First-principles data

Compound	Symmetry	Theory	Result
PbBiO2F	Pnma	r2SCAN+rVV10	unit cell volume (Z = 4) 359.8 Å³; volume per atom 17.99 Å³
orthorhombic Cu4InSn2Sb	Pmm2	PBEsol	volume of the unit cell 142.2 Å³; number of atoms in the cell 8; volume per atom 17.77 Å³
hexagonal Mg2SnN	P63/mmc	r2SCAN	volume of the unit cell (8 atoms) 135.1 Å³
tetragonal Li4NH	I41/a	r2SCAN	unit-cell volume 229.4 Å³; number of formula units Z 4
defect chalcopyrite HgGa2Se4	I-4	PET-MAD-S 1.6 (machine-learned potential)	conventional cell volume 366.4 Å³; number of formula units Z 2
cubic Zn3SnO	Pm-3m	SevenNet-0 (machine-learned potential)	unit cell volume 80.68 Å³; number of atoms in the cell 5
cubic Ni2In	Fd-3m	SevenNet-l3i5 (machine-learned potential)	unit cell volume 337.6 Å³; number of atoms in the cell 24
cubic NaTaF6	Fm-3m	SCAN	volume of the conventional unit cell 570.2 Å³; number of atoms in the cell 32; volume per atom 17.82 Å³
RbScGeBr3Cl3	P1	PBEsol	volume of the unit cell 296.4 Å³; number of formula units Z 1
triclinic C6H4ClBi3	P-1	rVV10	conventional cell volume 479.5 Å³; number of atoms in the cell 28
monoclinic InBO2	P21	PBE	volume of the unit cell 150.3 Å³; number of formula units Z 2; volume per atom 18.79 Å³
podlesnoite (BaCa2(CO3)2F2)	-	r2SCAN+rVV10	unit cell volume 674.4 Å³; number of atoms in the cell 52; volume per atom 12.97 Å³
monoclinic CaMoO3	C2/c	r2SCAN+U	unit-cell volume (40 atoms) 487.2 Å³
rhombohedral AgCr(SeO3)2	R-3	r2SCAN	conventional cell volume (hexagonal axes, 30 atoms) 386.4 Å³
rhombohedral CsNaInBi	R3m	r2SCAN	volume of the conventional unit cell (hexagonal axes) 505.3 Å³; number of atoms in the cell 12
monoclinic Ag3Br5	C2/m	PBEsol	unit cell volume (16 atoms) 427.7 Å³; volume per atom 26.73 Å³
CsCl-type CaHg	Pm-3m	RPBE	unit-cell volume (Z = 1) 57.68 Å³
trigonal Ga2Al2AsP3	P3m1	PET-OMat-S (machine-learned potential)	unit cell volume 172.5 Å³; number of formula units Z 1; volume per atom 21.56 Å³
Na2TiWO6	P4/mmm	PET-MAD-S 1.6 (machine-learned potential)	unit cell volume 115.1 Å³; number of formula units Z 1
monoclinic MgIn2P12N22	Pm	HSE06	volume of the unit cell 398.1 Å³; number of atoms in the cell 37
Ga7BAs8	Pm	PBEsol	unit cell volume 340.4 Å³; number of formula units Z 1
rhombohedral Mg5Zn3O8	R3m	PBE	unit cell volume (hexagonal axes) 473.9 Å³; number of formula units Z 3
tetragonal BeGa2GeN4	I-4	r2SCAN	volume of the unit cell 164.0 Å³; number of atoms in the cell 16
Cd3MnS2Se2	C2/m	PET-OMat-S (machine-learned potential)	cell volume (16 atoms) 342.4 Å³; volume per atom 21.40 Å³
TiNb2Sn	P42/mmc	r2SCAN	volume of the conventional unit cell (Z = 2) 147.8 Å³
zinc blende GaAs	F-43m	GFN1-xTB (tight binding)	cell volume V 192.6 Å³; number of formula units Z 4
monoclinic Ag2Bi2WO7	Cc	optB86b-vdW	cell volume V 700.3 Å³; number of atoms in the cell 48; volume per atom 14.59 Å³
orthorhombic LiZnPO4	Pna21	r2SCAN	cell volume V 331.2 Å³; number of formula units Z 4
monoclinic Zr2CoRuSi2	C2/m	SevenNet-l3i5 (machine-learned potential)	volume of the conventional unit cell 187.3 Å³; number of atoms in the cell 12
tetragonal BaCaPb2O6	P4/mmm	SevenNet-l3i5 (machine-learned potential)	cell volume V 159.2 Å³; number of formula units Z 1; volume per atom 15.92 Å³
rock salt RbBr	-	PET-OMAD-S (machine-learned potential)	unit cell volume 320.7 Å³; number of atoms in the cell 8; volume per atom 40.09 Å³
monoclinic CeTaC2	C2/m	r2SCAN	unit cell volume (16 atoms) 228.8 Å³